Formula & Space group & Case & Theory & Remark & Result \\
\hline
Sr3In4Ge2 & C2/m & - & HSE06 hybrid DFT & - & theoretical band gap 0.00 eV \\
Ca4BiTe2Br & I4/mmm & - & MACE-MPA-0 (machine-learned potential) & - & energy of formation -1.51 eV per atom \\
Fe3Ni & Immm & - & DFT-LDA & doubtful: it includes the strain energy of another functional's geometry & energy of formation 0.08 eV per atom \\
L10 NiPt & - & silver dopant on a nickel site (Ag_{Ni}), 1/16 substitution & r2SCAN meta-GGA & - & substitution energy 0.86 eV \\
MgBeS2 & Cm & - & r2SCAN meta-GGA & - & largest Pockels coefficient 0.93 pm/V; largest n3r 8.44 pm/V; largest n3r over the permittivity along the field 1.11 pm/V \\
Tb5O4F7 & Pc & temperature: 300 & Boltzmann equation in PET-OMat, on a structure that the potential relaxed and DFT didn't & - & share of the lattice thermal conductivity that is tunnelling between modes at 300 K by the Boltzmann equation in a learned potential 28.00 %; share of the heat-carrying phonons' scattering that is by four-phonon collisions at 300 K by the Boltzmann equation in a learned potential 5.0 %; free path beyond which half of the heat is carried at 300 K by the Boltzmann equation in a learned potential 13.2 nm; lattice thermal conductivity along a at 300 K by the Boltzmann equation in a learned potential 1.60 W/(m K); lattice thermal conductivity along b at 300 K by the Boltzmann equation in a learned potential 1.63 W/(m K); lattice thermal conductivity along c at 300 K by the Boltzmann equation in a learned potential 2.45 W/(m K) \\
AgAuS & P2_1/m & - & r2SCAN+rVV10 & - & volume 21.9 Å³ per atom \\
V5CrRu2 & I4/mmm & - & r2SCAN meta-GGA & - & Curie temperature 329 K; mean field temperature 444 K; Curie Weiss temperature -236 K; magnon bandwidth 507 meV \\
Ta4NbW3Ir2 & Amm2 & - & r2SCAN meta-GGA & - & density of states within about 0.4 eV of the Fermi level 0.635 states/eV per atom \\
NiF3 & C2/m & - & r2SCAN+U+rVV10 & - & mean Bader basin volume (Ni) 7.2 Å³; mean Bader basin volume (F) 13.0 Å³ \\
C54 TiSi2 & - & magnesium dopant on a titanium site (Mg_{Ti}), x_Mg = 25% & WC & doubtful: the average over energy may be far from the value at the Fermi level itself, and can even change the other way & density of states within about 0.4 eV of the Fermi level 0.371 states/eV per atom \\
SrGaAlSe4 & P4/nbm & at 600 K & r2SCAN+rVV10 & - & lattice thermal conductivity 1.4 W/(m K); isotopically pure lattice thermal conductivity 1.4 W/(m K); lattice thermal conductivity in 100 nm grains 1.2 W/(m K); lattice thermal diffusivity 0.92 mm²/s; isochoric heat capacity 1.54 MJ/(m³ K); heat capacity weighted anharmonic linewidth percent of frequency 2.9 \\
LaPt2As2 & P4/nmm & - & r2SCAN meta-GGA & - & mean interband ε2 from 800 to 2500 nm 31 \\
Y6WO12 & R-3 & (0001) slab, 3 O termination above 3 O and 3 Y & r2SCAN meta-GGA & - & outer atoms move out from slab middle (O) -0.11 Å \\
Cu2ZnSiSe2Te2 & Fmm2 & - & DFT (PBEsol) & - & lowest optical phonon at the zone centre (negative if imaginary) 53.02 cm⁻¹; mean lattice thermal conductivity at 300 K 6.179 W/(m K); mean lattice thermal conductivity at 300 K with a single isotope of each element 6.292 W/(m K) \\
Pd5Ga & Cmmm & - & r2SCAN meta-GGA & - & resistivity times mean free path along worst axis 14.0 ×10⁻¹⁶ Ω m² \\
Y2NiGa & P21/m & - & r2SCAN meta-GGA & - & colour CIELAB (L*) 77; colour CIELAB (a*) -1; colour CIELAB (b*) 3; colour CIELAB (C*) 3 \\
CdZn3Se3Te & Pmm2 & [010] axis strained by +2.4%, remaining dimensions unchanged & DFT (PBEsol) & - & lowest optical phonon at the zone centre (negative if imaginary) 45.77 cm⁻¹ \\
BaSn2O3 & C2/c & - & r2SCAN + spin-orbit coupling & - & undoped conductivity over relaxation time (best conducting, 900 K) 0.0039 ×10¹⁸ per Ω m s; undoped conductivity over relaxation time (second, 900 K) 0.0035 ×10¹⁸ per Ω m s; undoped conductivity over relaxation time (third, 900 K) 0.0028 ×10¹⁸ per Ω m s \\
Mn8Cr & I4/mmm & - & DFT (PBEsol) & - & density of states within about 0.2 eV of the Fermi level 1.802 states/eV per atom; spin polarisation near the Fermi level 32.43 %; largest spin moment on one atom 0.997 μB \\
LaPdZn2Al & Imm2 & - & r2SCAN meta-GGA & - & nearest neighbours (Pd–Al) 2.51 Å; nearest neighbours (Zn–Zn) 2.55 Å; nearest neighbours (La–Zn) 3.24 Å \\
SrZnGaAl2 & I4mm & - & r2SCAN meta-GGA & - & elastic constant (C11) 126 GPa; elastic constant (C12) 28.5 GPa; elastic constant (C13) 33.2 GPa; elastic constant (C33) 133 GPa; elastic constant (C44) 63.8 GPa; elastic constant (C66) 48.2 GPa \\
Er2YbSe4 & Pnma & - & r2SCAN+rVV10 & - & electrons per atom (filled shells, Er 5d) 1.8; electrons per atom (filled shells, Yb 5d) 1.6; electrons per atom (filled shells, Yb 4f) 13.6; band centre from the Fermi level (filled shells, Yb 4f) -0.09 eV; electrons per atom (filled shells, Se 4p) 4.6; band centre from the Fermi level (filled shells, Se 4p) -3.82 eV \\
CsAg2Fe3F12 & P1 & - & HSE06 hybrid DFT & - & theoretical least direct gap 2.95 eV \\